| Crystal | Symmetry | System | Functional | Result |
|---|---|---|---|---|
| ErCo6Ge6 | P6/mmm | - | r2SCAN | CIE L* 74; colour parameter a* -1; colour coordinate b* -1; chroma C* 1 |
| Ti$_{10}$CdIn | No. 12 | -2% [100] uniaxial strain | PBEsol | lowest zone-centre optic mode frequency (negative when imaginary) 73.77 cm^-1 |
| NaRuP2O7 | C2 | - | HSE06 | maximum absolute local magnetic moment on Ru (atomic-sphere integration) 0.65 μ_B |
| Sr$_2$PdGe | No. 38 | - | r2SCAN | mean Bader atomic volume of strontium 22.4 Å^3; mean Bader atomic volume of palladium 35.3 Å^3; mean Bader atomic volume of germanium 36.0 Å^3 |
| BaZnO$_2$(01$\bar{1}$2) surface | No. 152 | outermost layer O, subsurface O and Zn, from the bulk band edges | HSE06 | E$_{vac}$ − E$_{VBM}$ 5.84 eV |
| HfZr$_2$Ru$_5$Si$_2$ | No. 127 | - | r2SCAN | total DOS at the Fermi energy calculated with SOC 0.19 per eV per atom; cohesive energy with SOC 6.53 eV per atom |
| Tb$_5$SnTe$_5$ | No. 12 | - | phonons alone in r2SCAN, at 300 K | electronic mean free path ℓ at T = 300 K calculated with r²SCAN 12.6 nm |
| ScRu$_2$Al | No. 123 | - | r2SCAN | ρλ product along the least favorable axis 7.51 ×10⁻¹⁶ Ω m² |